Crystal; Space group; System; Theory; Result
orthorhombic strontium rhodium tantalum oxide Sr4RhTaO8; Cmmm, orthorhombic; -; r2SCAN; "electric field gradient Vzz at Rh -3.45 ×10²¹ V/m²; EFG asymmetry (Rh) 0.07; electric field gradient Vzz at Ta 7.01 ×10²¹ V/m²; EFG asymmetry (Ta) 0.13; magnitude of e²qQ/h at the Ta site 537 MHz; highest-frequency Ta NQR line 115 MHz"
W3Te2S4; P3m1; -; r2SCAN+rVV10; "per-atom electron population of the occupied W(5d) states 5.0; VBM-referenced center of mass of the occupied W 5d partial DOS -3.93 eV; per-atom electron population of the occupied Te(5s) states 1.8; VBM-referenced center of mass of the occupied Te 5s partial DOS -11.62 eV; per-atom electron population of the occupied Te(5p) states 4.1; VBM-referenced center of mass of the occupied Te 5p partial DOS -3.67 eV"
ThNbSi3; P63/mmc; -; Eliashberg theory (on r2SCAN's linear response, with PBEsol's spin-orbit correction); "r2SCAN electronic specific heat coefficient γ, including any spin-orbit correction 4.58 mJ/(mol K²); r2SCAN superconducting critical temperature from the anisotropic Eliashberg equations with any spin–orbit coupling (SOC) correction applied 0.0 K; electron-phonon interaction constant λ 0.26; isotropic Migdal–Eliashberg critical temperature 0.0 K; r2SCAN λ⟨ω²⟩ with spin-orbit correction where applied 213 meV²; Allen-Dynes logarithmic average frequency ωln (r2SCAN, any SOC correction included) 21.3 meV"
tetragonal silver gold telluride Ag5Au3Te4; I4_1, tetragonal; -; r2SCAN+rVV10; "mass density 9.63 g/cc; E_hull (compound itself excluded from the hull) 30 meV/atom; atomisation energy per atom 3.16 eV per atom"
monoclinic barium magnesium oxide BaMgO4; C2, monoclinic; -; DD-r2SCANH; calculated band-gap energy 5.3 eV
triclinic Cu2FeV3(PO4)6; P1, triclinic; -; r2SCAN+U; mass density 3.50 g/cc
Sr5CaZn6; Cmmm; (100) surface, 8.0 Å film; HSE06; calculated band-gap energy 0.0 eV
tetragonal intermetallic YPt2Sn2; P4/nmm, tetragonal; -; r2SCAN; "per-atom electron population of the occupied Sn(5p) states 2.8; EF-referenced center of mass of the occupied Sn 5p partial DOS -3.78 eV"
Ti2CTe2; P-3m1; -; r2SCAN+rVV10; "minimum titanium–carbon bond distance d_min 2.20 angstrom; minimum titanium–tellurium bond distance d_min 2.81 angstrom"
tetragonal tantalum tungsten molybdenum nitride Ta2WMo3N4(1 1 0) surface; P4mm, tetragonal; t_film = 6.4 Å; r2SCAN; "average nearest-neighbour interatomic distance 2.108 angstrom; extent of the slab's atomic coordinates along the surface normal 4.551 angstrom; minimum nearest-neighbour distance 2.035 angstrom"
orthorhombic intermetallic Ca4PtAu3; Pmm2, orthorhombic; -; r2SCAN; "wavelength of the reflectance dip 650 nm; R at the reflectance dip 42 %"
tetragonal strontium magnesium zinc germanide Sr2MgZn3Ge4; P-4m2, tetragonal; -; r2SCAN; "CIE 1976 lightness 72; CIE a* 0.00; color parameter b* -8; CIELAB chroma 8"
hexagonal hafnium titanium indium carbide HfTiInC; P6_3mc, hexagonal; -; r2SCAN; DOS(EF) (with SOC) 0.26 per eV per atom
monoclinic TlBiGeS4; P2_1/c, monoclinic; -; r2SCAN+rVV10; "electric field gradient Vzz at Ge 2.91 ×10²¹ V/m²; EFG asymmetry (Ge) 0.71; magnitude of e²qQ/h at the Ge site 13.8 MHz; highest-frequency Ge NQR line 2.20 MHz"
orthorhombic ordered Nb5Sn1.5Ge1.5; Fmm2, orthorhombic; -; r2SCAN; "per-atom electron population of the occupied Ge(4s) states 1.2; EF-referenced center of mass of the occupied Ge 4s partial DOS -9.67 eV; per-atom electron population of the occupied Ge(4p) states 2.8; EF-referenced center of mass of the occupied Ge 4p partial DOS -3.85 eV"
CaMg6ZnO8; P4/mmm; -; r2SCAN; mass-specific isochoric heat capacity at 298 K 0.819 kJ/(kg K)